Computed values

SrHfCu4Al2 (space group P-6m2) by r²SCAN -> density of states at the Fermi energy including spin-orbit interaction 0.37 per eV per atom
Ni2Pt6Au (space group C2/m) by r²SCAN -> density of states at the Fermi energy including spin-orbit interaction 0.67 per eV per atom
La2Au3Sn6 (space group I4mm) by r²SCAN -> density of states at the Fermi energy including spin-orbit interaction 0.43 per eV per atom
Pt2CuAu8 (space group C2/m) by r²SCAN -> density of states at the Fermi energy including spin-orbit interaction 0.33 per eV per atom
La3Pd3Bi4 (space group I-43d) by r2SCAN+rVV10 -> density of states at the Fermi energy including spin-orbit interaction 0.75 per eV per atom
TlMnNpS4 (space group P21/m) by r²SCAN -> density of states at the Fermi energy including spin-orbit interaction 0.17 per eV per atom
TaFeCoGa (space group F-43m) by r²SCAN -> density of states at the Fermi energy including spin-orbit interaction 0.28 per eV per atom
CaScSb2 (space group R-3m) by r2SCAN+rVV10 -> density of states at the Fermi energy including spin-orbit interaction 0.46 per eV per atom
La2Rh4Ge3Bi (space group P-4m2) by r²SCAN -> density of states at the Fermi energy including spin-orbit interaction 0.47 per eV per atom
NaTlRhF6 (space group P42nm) by r²SCAN -> density of states at the Fermi energy including spin-orbit interaction 0.29 per eV per atom
Ti4Mo3Pt (space group Pmmm) by r²SCAN -> density of states at the Fermi energy including spin-orbit interaction 1.00 per eV per atom
HfPd5In2 (space group I4/mmm) by r²SCAN -> density of states at the Fermi energy including spin-orbit interaction 0.22 per eV per atom
V4CoIr5 (space group P4/mmm) by r²SCAN -> density of states at the Fermi energy including spin-orbit interaction 1.01 per eV per atom, cohesive energy including spin-orbit coupling 5.95 eV atom⁻¹
Pt4Cu3Ga (space group I4/mmm) by r²SCAN -> density of states at the Fermi energy including spin-orbit interaction 0.38 per eV per atom
Hf4FeCo2 (space group R-3m) by r²SCAN -> density of states at the Fermi energy including spin-orbit interaction 0.57 per eV per atom, cohesive energy including spin-orbit coupling 5.58 eV atom⁻¹
Ta4Ga2C (space group Pbam) by r²SCAN -> density of states at the Fermi energy including spin-orbit interaction 0.40 per eV per atom
Ac4B4Br5 (space group C2/m) by r2SCAN+rVV10 -> density of states at the Fermi energy including spin-orbit interaction 0.04 per eV per atom
Pt5Cu (space group C2/m) by r²SCAN -> density of states at the Fermi energy including spin-orbit interaction 1.08 per eV per atom, cohesive energy including spin-orbit coupling 5.01 eV atom⁻¹
W5Mo (space group Cmmm) by r²SCAN -> density of states at the Fermi energy including spin-orbit interaction 0.41 per eV per atom
Sr3Pd4Bi4 (space group Immm) by r2SCAN+rVV10 -> density of states at the Fermi energy including spin-orbit interaction 0.45 per eV per atom
Hf3Ni (space group Cmcm) by r²SCAN -> density of states at the Fermi energy including spin-orbit interaction 1.11 per eV per atom, cohesive energy including spin-orbit coupling 5.90 eV atom⁻¹
MnFeIrGe (space group Pmn21) by r²SCAN -> density of states at the Fermi energy including spin-orbit interaction 0.51 per eV per atom
Zr2PtN (space group Cmcm) by r²SCAN -> density of states at the Fermi energy including spin-orbit interaction 0.67 per eV per atom, cohesive energy including spin-orbit coupling 6.74 eV atom⁻¹
CaPt4B (space group P6/mmm) by r²SCAN -> density of states at the Fermi energy including spin-orbit interaction 0.44 per eV per atom, cohesive energy including spin-orbit coupling 5.50 eV atom⁻¹